Simulation summary

compound	symmetry	case	experiment	functional	result
CuCa2Si2	C2/m	-	-	DFT (r2SCAN)	energy above the hull (EAH) 10 meV atom⁻¹; crystal binding energy relative to isolated atoms 3.98 eV atom⁻¹; DOS(EF) 0.31 per eV per atom; unenhanced Sommerfeld coefficient γ 3.60 mJ/(mol K²); calculated density 3.25 g cm⁻³
Co5Ru2	-	(0001) thin film, approximately 14 Å thick, {111} in cubic notation, with copper replacing the outermost ruthenium	-	PBEsol+DMFT	γel 84.35 mJ/(mol K²)
GaInMgSe4	I-4	-	-	r²SCAN+rVV10	phonon entropy Sph(50 K) 38.5 J/(mol K); phonon entropy Sph(100 K) 98.7 J/(mol K); phonon entropy Sph(200 K) 191.8 J/(mol K); phonon entropy Sph(298 K) 255.5 J/(mol K); phonon entropy Sph(600 K) 373.1 J/(mol K); phonon entropy Sph(1000 K) 462.0 J/(mol K)
ZrSnSb	P4/nmm	temperature: 1380, phases: both	-	DFT (r2SCAN)	AIMD heat of fusion evaluated at 1380 K 82.2 kJ/mol; crystal-to-liquid volume change at 1380 K from ab initio molecular dynamics 10.3 %; ρ_liq (1380 K, AIMD) 6.53 g cm⁻³; atomic diffusivity D_avg (melt, 1380 K, AIMD) 0.8 10⁻⁵ cm²/s; electronic DOS at the Fermi energy in the molten state at 1380 K (DFT-MD) 0.66 per eV and atom; DFT-MD volume of the crystalline solid at 1380 K 25.48 A^3/atom
Al2Nb5Sb	I4/mcm	-	-	DFT (r2SCAN)	energy above the hull (EAH) 26 meV atom⁻¹; crystal binding energy relative to isolated atoms 5.59 eV atom⁻¹; DOS(EF) 0.29 per eV per atom; unenhanced Sommerfeld coefficient γ 5.44 mJ/(mol K²); calculated density 7.43 g cm⁻³; formation energy E_f calculated with spin–orbit coupling (SOC) -0.358 eV atom⁻¹
SrBaF2	R-3m	-	-	DFT (r2SCAN)	constant-volume heat capacity at 50 K 36.4 J/(mol K); constant-volume heat capacity at 100 K 68.8 J/(mol K); constant-volume heat capacity at 200 K 89.6 J/(mol K); constant-volume heat capacity at 298 K 94.8 J/(mol K); constant-volume heat capacity at 600 K 98.4 J/(mol K); constant-volume heat capacity at 1000 K 99.2 J/(mol K)
Y4SnSeS2	P2/m	-	-	DFT (r2SCAN)	energy above the hull (EAH) 50 meV atom⁻¹; crystal binding energy relative to isolated atoms 5.36 eV atom⁻¹; DOS(EF) 0.34 per eV per atom; unenhanced Sommerfeld coefficient γ 6.32 mJ/(mol K²); calculated density 5.32 g cm⁻³; formation energy E_f calculated with spin–orbit coupling (SOC) -1.841 eV atom⁻¹
Au2Pd4Ti	C2/m	-	-	DFT (r2SCAN)	energy above the hull (EAH) 43 meV atom⁻¹; crystal binding energy relative to isolated atoms 4.38 eV atom⁻¹; DOS(EF) 0.65 per eV per atom; unenhanced Sommerfeld coefficient γ 10.64 mJ/(mol K²); calculated density 13.18 g cm⁻³; formation energy E_f calculated with spin–orbit coupling (SOC) -0.394 eV atom⁻¹
Ga4InPt3Sr2	P-4m2	-	-	DFT (r2SCAN)	energy above the hull (EAH) 32 meV atom⁻¹; crystal binding energy relative to isolated atoms 4.25 eV atom⁻¹; DOS(EF) 0.48 per eV per atom; unenhanced Sommerfeld coefficient γ 11.3 mJ/(mol K²); calculated density 9.29 g cm⁻³; formation energy E_f calculated with spin–orbit coupling (SOC) -0.794 eV atom⁻¹
Pb (elemental lead)	P63/mmc	spin-orbit: if heavy	Pb (fcc, Fm-3m): superconducting temperature = 7.193 K, electron–phonon coupling constant = 1.55; Pb (α, A1, Fm-3m): Sommerfeld coefficient = 3.1 mJ/(mol K²)	Eliashberg theory (on r²SCAN's linear response, with PBEsol's spin-orbit correction)	Tc (isotropic Migdal–Eliashberg) 9.3 K; anisotropic Eliashberg Tc with the r2SCAN functional (incl. SOC correction, if any) 9.5 K; electron-phonon coupling strength 3.02; logarithmic moment ω_log of the Eliashberg spectral function at the r2SCAN level, after any spin-orbit correction 3.7 meV; electronic heat capacity coefficient calculated with r2SCAN, after any correction for spin-orbit interaction 5.36 mJ/(mol K²); clean-limit λL (r2SCAN, SOC-corrected where applicable) 52 nm
1T-vanadium(IV) sulfide (VS2)	P-3m1	-	-	r²SCAN+rVV10	energy above the hull (EAH) 27 meV atom⁻¹; crystal binding energy relative to isolated atoms 4.73 eV atom⁻¹; DOS(EF) 0.15 per eV per atom; unenhanced Sommerfeld coefficient γ 1.08 mJ/(mol K²); calculated density 3.62 g cm⁻³
HfGa12	Im-3	-	-	DFT (r2SCAN)	energy above the hull (EAH) 101 meV atom⁻¹; crystal binding energy relative to isolated atoms 3.14 eV atom⁻¹; DOS(EF) 0.50 per eV per atom; unenhanced Sommerfeld coefficient γ 15.3 mJ/(mol K²); calculated density 7.31 g cm⁻³; formation energy E_f calculated with spin–orbit coupling (SOC) -0.026 eV atom⁻¹
RhNi12Co3	P4/mmm	-	-	DFT (r2SCAN)	energy above the hull (EAH) 23 meV atom⁻¹; crystal binding energy relative to isolated atoms 4.70 eV atom⁻¹; DOS(EF) 1.03 per eV per atom; unenhanced Sommerfeld coefficient γ 39.0 mJ/(mol K²); calculated density 9.40 g cm⁻³
Au9Hf	C2/m	-	-	DFT (r2SCAN)	energy above the hull (EAH) 19 meV atom⁻¹; crystal binding energy relative to isolated atoms 3.91 eV atom⁻¹; DOS(EF) 0.34 per eV per atom; unenhanced Sommerfeld coefficient γ 7.9 mJ/(mol K²); calculated density 18.25 g cm⁻³; formation energy E_f calculated with spin–orbit coupling (SOC) -0.206 eV atom⁻¹
V3Cr2Au	P4/mmm	-	-	DFT (r2SCAN)	energy above the hull (EAH) 86 meV atom⁻¹; crystal binding energy relative to isolated atoms 4.06 eV atom⁻¹; DOS(EF) 0.79 per eV per atom; unenhanced Sommerfeld coefficient γ 11.22 mJ/(mol K²); calculated density 9.02 g cm⁻³; formation energy E_f calculated with spin–orbit coupling (SOC) -0.009 eV atom⁻¹
Sr4Te3	R-3m	-	-	r²SCAN+rVV10	energy above the hull (EAH) 56 meV atom⁻¹; crystal binding energy relative to isolated atoms 3.88 eV atom⁻¹; DOS(EF) 0.19 per eV per atom; unenhanced Sommerfeld coefficient γ 3.08 mJ/(mol K²); calculated density 4.27 g cm⁻³; formation energy E_f calculated with spin–orbit coupling (SOC) -1.686 eV atom⁻¹
Zn2Rh3V	P4/mmm	-	-	DFT (r2SCAN)	energy above the hull (EAH) 38 meV atom⁻¹; crystal binding energy relative to isolated atoms 4.48 eV atom⁻¹; DOS(EF) 0.42 per eV per atom; unenhanced Sommerfeld coefficient γ 6.00 mJ/(mol K²); calculated density 10.12 g cm⁻³
PtLaCa	P4/mmm	-	-	DFT (r2SCAN)	energy above the hull (EAH) 8 meV atom⁻¹; crystal binding energy relative to isolated atoms 4.78 eV atom⁻¹; DOS(EF) 0.69 per eV per atom; unenhanced Sommerfeld coefficient γ 4.89 mJ/(mol K²); calculated density 6.22 g cm⁻³; formation energy E_f calculated with spin–orbit coupling (SOC) -0.844 eV atom⁻¹
ZnPt2Mg	Cmmm	-	-	DFT (r2SCAN)	energy above the hull (EAH) 10 meV atom⁻¹; crystal binding energy relative to isolated atoms 4.41 eV atom⁻¹; DOS(EF) 0.21 per eV per atom; unenhanced Sommerfeld coefficient γ 1.96 mJ/(mol K²); calculated density 13.54 g cm⁻³; formation energy E_f calculated with spin–orbit coupling (SOC) -0.734 eV atom⁻¹
Cr2ScRbO8	C2/m	-	-	DFT (r2SCAN)	constant-volume heat capacity at 50 K 62 J/(mol K); constant-volume heat capacity at 100 K 115 J/(mol K); constant-volume heat capacity at 200 K 182 J/(mol K); constant-volume heat capacity at 298 K 220 J/(mol K); constant-volume heat capacity at 600 K 269 J/(mol K); constant-volume heat capacity at 1000 K 287 J/(mol K)
epsilon-trinickel nitride (Ni3N)	-	+1% strain applied along the [1-100] axis	-	PBEsol+DMFT	γel 8.000 mJ/(mol K²)
RhLa4PS2	P2/m	-	-	r²SCAN+rVV10	energy above the hull (EAH) 98 meV atom⁻¹; crystal binding energy relative to isolated atoms 5.87 eV atom⁻¹; DOS(EF) 0.76 per eV per atom; unenhanced Sommerfeld coefficient γ 14.40 mJ/(mol K²); calculated density 5.94 g cm⁻³
Ni2MnV	I4/mmm	-	-	DFT (r2SCAN)	energy above the hull (EAH) 29 meV atom⁻¹; crystal binding energy relative to isolated atoms 4.53 eV atom⁻¹; DOS(EF) 0.47 per eV per atom; unenhanced Sommerfeld coefficient γ 4.40 mJ/(mol K²); calculated density 7.90 g cm⁻³
IrAuAg2Cl8	P-1	-	-	r²SCAN+rVV10	energy above the hull (EAH) 24 meV atom⁻¹; crystal binding energy relative to isolated atoms 2.99 eV atom⁻¹; DOS(EF) 0.08 per eV per atom; unenhanced Sommerfeld coefficient γ 2.3 mJ/(mol K²); calculated density 5.46 g cm⁻³; formation energy E_f calculated with spin–orbit coupling (SOC) -0.638 eV atom⁻¹